{"compound": "trigonal BiFePtO6", "space_group": "No. 163", "system": "at 300 K", "method": "r2SCAN+U", "lattice component of thermal conductivity (κl) [W/(m·K)]": 13, "lattice thermal conductivity κl in the absence of isotopic disorder [W/(m·K)]": 13, "lattice thermal conductivity at a crystallite size of 100 nm [W/(m·K)]": 7.2, "lattice thermal diffusivity αL [mm²/s]": 4.6, "CV per unit volume [MJ/(m³ K)]": 2.75, "heat-capacity-weighted mean anharmonic linewidth relative to frequency (%)": 1.2}
{"compound": "orthorhombic antiperovskite Ca3SiO", "space_group": "No. 62", "system": "N atom occupying an O lattice site (N_O), in the growth that favours it most", "method": "r2SCAN with HSE06 band edges", "remark": "Its formation energy is below zero at every Fermi level, so either the crystal takes up this defect in bulk, or a competing phase that would limit it isn't listed", "defect formation energy with EF halfway between the VBM and CBM [eV]": -0.47}
{"compound": "cubic Sr3PbO4", "space_group": "No. 221", "method": "TASK", "CBM effective mass [m₀]": 0.38}
{"compound": "(11-20) rhombohedral Fr2HCl surface", "space_group": "No. 166", "system": "14.2 Å film", "method": "r²SCAN", "surface energy per unit area [J/m²]": 0.19}
{"compound": "vertical YOBr/Mo0.5W0.5Te2 heterostructure of monolayers", "method": "r2SCAN+rVV10 with HSE06 band edges", "conduction band offset ΔEc (positive if lower in Mo0.5W0.5Te2) [eV]": 1.46}
{"compound": "Mn6SbO12", "space_group": "R-3", "system": "at 600 K", "method": "r2SCAN+U", "remark": "metallic, and in good metals electrons carry most of the heat; the lattice part leaves out scattering by electrons, so may be too high", "κL along a in a single 100 nm grain [W/(m·K)]": 2.0, "b-axis κph within one 100 nm crystallite [W/(m·K)]": 2.0, "lattice thermal conductivity along the c axis within a single 100 nm grain [W/(m·K)]": 1.6}
{"compound": "cubic V6FeSn", "space_group": "No. 200", "method": "r²SCAN", "⟨q_Bader⟩(V) [e]": 0.39, "⟨q_Bader⟩(Fe) [e]": -1.10, "⟨q_Bader⟩(Sn) [e]": -1.27}
{"compound": "orthorhombic LaMoN3", "space_group": "No. 26", "method": "PBEsol", "remark": "doubtful: it relaxed to a cell whose proportions differ from the given one's by over 8%", "direction-averaged hole mass mh (harmonic mean) [m₀]": 0.857}
{"compound": "rhombohedral GaGeSbSe4", "space_group": "No. 160", "method": "r2SCAN+rVV10", "minimum optical phonon frequency ω_min at the Γ point (imaginary modes negative) [1/cm]": 29.19}
{"compound": "orthorhombic BaBiO2I", "space_group": "No. 63", "method": "r²SCAN", "convex hull distance ΔE_hull [meV/atom]": 0.0, "crystal binding energy relative to isolated atoms [eV atom⁻¹]": 4.27, "theoretical density [g/cm³]": 6.56, "formation enthalpy with spin-orbit coupling [eV atom⁻¹]": -1.937}
{"compound": "tetragonal TiPt5P", "space_group": "No. 123", "system": "+1.5% shear strain between [110] and [001]", "method": "LDA", "electronic DOS in a window of about ±0.2 eV centered on the Fermi energy [states/eV per atom]": 0.617, "strain energy [meV/atom]": 0.723, "shear stress component [GPa]": 1.043}
{"compound": "InTe", "space_group": "Fm-3m", "method": "r2SCAN+rVV10", "bulk modulus K [GPa]": 49, "measured": "bulk modulus = 69.7 GPa (6-coordinate)"}
{"compound": "tetragonal BaMgZnSi2", "space_group": "No. 119", "method": "r²SCAN", "Ba 5d partial density of states at the Fermi level per eV per Ba atom": 0.19, "Zn 3d partial density of states at the Fermi level per eV per Zn atom": 0.005, "Si 3p partial density of states at the Fermi level per eV per Si atom": 0.17}
{"compound": "PrCdTl", "space_group": "P63/mmc", "method": "r²SCAN", "ρλ along the worst axis [×10⁻¹⁶ Ω m²]": 24.6, "current spin polarization [%]": -20}
{"compound": "LiCaBi", "space_group": "P63mc", "method": "r²SCAN", "calculated smallest valence-to-conduction band gap at the same k-point [eV]": 1.379}
{"compound": "CoGa", "space_group": "P21", "method": "r²SCAN", "net magnetic moment μ [μB per atom]": 0.00}